Computed values

Ga$_{2}$Zn$_{2}$Ba [P4/nmm] by PW91 => cell volume V 226.4 Å³, number of formula units Z 2, volume per atom 22.64 Å³
Sn$_{6}$AgBa [P4/mmm] by r²SCAN => unit-cell volume 243.9 Å³, number of atoms in the cell 8, volume per atom 30.49 Å³
Zn4TeSSe2 [Pm] by AM05 => unit cell volume 184.8 Å³, number of formula units Z 1
RuFeBa$_{3}$O$_{8}$ [R3m] by PET-OMat-S (machine-learned potential) => conventional cell volume (hexagonal axes) 665.1 Å³, number of atoms in the cell 39
Li2Ca3V2F12 [C2/m] by r2SCAN+U => unit cell volume 514.5 Å³, number of atoms in the cell 38
W$_{3}$NbSi$_{8}$ [Cmmm] by PET-OMAD-S (machine-learned potential) => unit-cell volume 326.8 Å³, number of atoms in the cell 24
TiHfPb$_{2}$O$_{6}$ [P4/mmm] by MACE-MPA-0 (machine-learned potential) => volume of the conventional unit cell 134.7 Å³, number of formula units Z 1
Rh$_{4}$SmLaSi$_{4}$ [Cmmm] by PBEsol => unit-cell volume (Z = 2) 336.8 Å³
Al$_{3}$GaP$_{3}$As [R3m] by MACE-MPA-0 (machine-learned potential) => unit cell volume (hexagonal axes) 513.1 Å³, number of formula units Z 3
Nb$_{6}$Al$_{6}$MgO$_{18}$ [R$\bar{3}$] by r²SCAN => volume of the unit cell (hexagonal axes, Z = 3) 1043 Å³, volume per atom 11.22 Å³
Sn$_{8}$AuPd [C222] by r²SCAN => unit-cell volume 495.6 Å³, number of formula units Z 2, volume per atom 24.78 Å³
SnCdO$_{3}$ [R32] by r²SCAN => cell volume (hexagonal axes) 386.7 Å³, number of atoms in the cell 30, volume per atom 12.89 Å³
Co$_{2}$TiHfB$_{6}$ [C2/m] by r²SCAN => unit cell volume (40 atoms) 345.5 Å³
ScCo2 [Fd-3m] by r²SCAN => cell volume V (Z = 8) 327.8 Å³
CdPb$_{3}$S$_{4}$ [Imma] by PBEsol => unit cell volume 780.2 Å³, number of atoms in the cell 32
wurtzite-stannite CdCu$_{2}$GeS$_{4}$ by r2SCAN+rVV10 => volume of the conventional unit cell (16 atoms) 312.3 Å³
Al$_{3}$Cu$_{6}$Eu$_{2}$Ba [C2/m] by r²SCAN => cell volume V (24 atoms) 504.2 Å³, volume per atom 21.01 Å³
InGeTe [R$\bar{3}$m] by HSE06 => volume of the unit cell (hexagonal axes) 593.8 Å³, number of atoms in the cell 18
AgCa$_{2}$ [I4/mcm] by PET-OMat-S (machine-learned potential) => unit cell volume 376.7 Å³, number of formula units Z 4
GaV$_{2}$ [I4/mmm] by PBEsol => cell volume V (6 atoms) 80.73 Å³, volume per atom 13.45 Å³
CrTa$_{4}$ [R$\bar{3}$m] by r²SCAN => unit cell volume (hexagonal axes) 250.9 Å³, number of atoms in the cell 15, volume per atom 16.73 Å³
Zn$_{3}$Hg$_{3}$Cs$_{4}$Ge$_{2}$Se$_{12}$ [C2/c] by r²SCAN => unit cell volume (96 atoms) 3018 Å³
SiO2 [C2221] by Vashishta (force field) => unit-cell volume (Z = 8) 344.7 Å³, volume per atom 14.36 Å³
Li2Ca [Fd-3m] by MACE-MPA-0 (machine-learned potential) => volume of the unit cell (24 atoms) 678.4 Å³
Mg$_{8}$La [I4/mmm] by r²SCAN => conventional cell volume (Z = 2) 444.8 Å³
CuInSiTe4 [I-4] by PBEsol => unit cell volume (Z = 2) 425.0 Å³
SnPbGe2CSi3 [Pm] by PBEsol => cell volume 173.1 Å³, number of atoms in the cell 8, volume per atom 21.64 Å³
KTl3In2Br6 [C2/m] by r2SCAN+rVV10 => volume of the unit cell 853.0 Å³, number of formula units Z 2, volume per atom 35.54 Å³
SnAs [C2/m] by HSE06 => cell volume (24 atoms) 694.1 Å³
VNiTeS$_{3}$ [P3] by r2SCAN+rVV10 => unit cell volume 1469 Å³, number of atoms in the cell 78
RaCa2O3 [P-3m1] by r²SCAN => conventional cell volume (Z = 1) 99.90 Å³
BaVF7 [P312] by r2SCAN+U => unit-cell volume (Z = 1) 129.0 Å³, volume per atom 14.33 Å³